First-principles data

Formula; Space group; Functional; Net moment [μB per formula unit]
NpCm2O6; P-3m1; DFT-r2SCAN; 0.00